DFT results

Formula; Symmetry; Method; Result
Hf2Au3; P4/nmm; PET-OMat-S (machine-learned potential); "cell volume 190.1 Å³; number of atoms in the cell 10"
monazite neodymium orthophosphate; -; BLYP; "unit cell volume 312.7 Å³; number of formula units Z 4; volume per atom 13.03 Å³"